{"formula": "EuK2F5", "sg": "No. 62", "xc": "r2SCAN", "hull distance [meV/atom]": 0.0, "cohesive energy E_c [eV/atom]": 4.55, "theoretical density [g cm⁻³]": 4.11}
{"formula": "Ca2SrTe3", "sg": "No. 71", "case": "point defect Ca_Sr, defect formation energy minimized over growth conditions", "xc": "r2SCAN+rVV10 with HSE06 band edges", "energy of defect formation with the Fermi level at the gap centre [eV]": -0.06}
{"formula": "ZrGe2O6", "sg": "C2/c", "case": "electrons", "xc": "r2SCAN+SOC", "(S²σ/τ)_max at T = 300 K [×10¹⁰ W/(m K² s)]": 7.7, "(S²σ/τ)_max at T = 600 K [×10¹⁰ W/(m K² s)]": 19, "(S²σ/τ)_max at T = 900 K [×10¹⁰ W/(m K² s)]": 27}
{"formula": "Li2FeF5", "sg": "C2/c", "xc": "r2SCAN+U", "hull distance [meV/atom]": 8, "theoretical density [g cm⁻³]": 3.27}
{"formula": "ν-DyBO3", "sg": "No. 2", "xc": "r2SCAN", "remark": "4f moments left out", "net magnetic moment μ [Bohr magnetons per atom]": 0.0}
{"formula": "Y3Mg2Ga", "sg": "P-3m1", "xc": "r2SCAN", "bare conduction-electron plasma energy E_p [eV]": 2.98, "lowest plasmon frequency [eV]": 12.32, "α_s (opaque sample) [%]": 46, "light transmittance τ_v of a 10 nm layer [%]": 23, "spectral width of the hyperbolic regime [eV]": 0.00, "average imaginary part of the interband relative permittivity (800–2500 nm)": 20}
{"formula": "InFeLa3S7", "sg": "No. 173", "xc": "r2SCAN and HSE06", "maximum e_33 over all directions [C/m²]": 1.26, "longitudinal d_max [pC/N]": 29.0, "largest shear piezoelectric strain coefficient [pC/N]": 30.1, "magnitude of d_h [pC/N]": 9.8, "maximum longitudinal piezoelectric voltage coefficient [mV m/N]": 138, "largest squared electromechanical coupling coefficient for thickness vibration [%]": 11.5}
{"formula": "BiMn2Na3O6", "sg": "No. 5", "case": "(001) plane strained biaxially by +2.25%", "xc": "mBJ", "net magnetic moment μ [Bohr magnetons per atom]": 0.0}
{"formula": "SmPO4", "sg": "P21/c", "case": "at 600 K", "xc": "r2SCAN", "frequency at 50% cumulative lattice thermal conductivity for 100 nm grains [cm^-1]": 70, "frequency at 90% cumulative lattice thermal conductivity for 100 nm grains [cm^-1]": 547}
{"formula": "Ru8Nb", "sg": "No. 139", "xc": "PET-MAD-S 1.6 (machine-learned potential)", "average volume per atom [Å³ per atom]": 14}
{"formula": "Rb3CsTeSe", "sg": "No. 24", "xc": "B3PW91", "computed electronic band gap [eV]": 3.0}
{"formula": "VCuK2S4", "sg": "No. 70", "xc": "r2SCAN+rVV10", "r.m.s. amplitude of vibration of vanadium parallel to the a axis at 298 K [angstrom]": 0.086, "b-axis RMS displacement of V at 298 K [angstrom]": 0.111, "root-mean-square displacement of vanadium along the c axis at 298 K [angstrom]": 0.113, "r.m.s. amplitude of vibration of sulfur parallel to the a axis at 298 K [angstrom]": 0.112, "b-axis RMS displacement of S at 298 K [angstrom]": 0.139, "root-mean-square displacement of sulfur along the c axis at 298 K [angstrom]": 0.138}
{"formula": "Zn8RuSc3", "sg": "No. 160", "xc": "r2SCAN", "density of states at the Fermi level [per eV per atom]": 0.45}
{"formula": "BiLuO3", "sg": "No. 62", "xc": "r2SCAN", "r.m.s. amplitude of vibration of lutetium parallel to the a axis at 298 K [angstrom]": 0.069, "b-axis RMS displacement of Lu at 298 K [angstrom]": 0.067, "root-mean-square displacement of lutetium along the c axis at 298 K [angstrom]": 0.069, "r.m.s. amplitude of vibration of bismuth parallel to the a axis at 298 K [angstrom]": 0.075, "b-axis RMS displacement of Bi at 298 K [angstrom]": 0.088, "root-mean-square displacement of bismuth along the c axis at 298 K [angstrom]": 0.072}
{"formula": "InZnAsSe", "sg": "No. 31", "xc": "HSE06", "computed smallest valence-to-conduction band separation at the same k-point [eV]": 1.00, "theoretical density [g cm⁻³]": 5.36, "formation energy with respect to competing phases [meV/atom]": 33}
{"formula": "UTh2Ba3N6", "sg": "No. 12", "xc": "r2SCAN", "number of electrons in occupied 5p states per Ba atom": 5.9, "band center ε_5p − E_F of occupied Ba states [eV]": -13.80, "number of electrons in occupied 6d states per Th atom": 1.8, "band center ε_6d − E_F of occupied Th states [eV]": -3.01, "number of electrons in occupied 5f states per Th atom": 0.6, "band center ε_5f − E_F of occupied Th states [eV]": -2.33}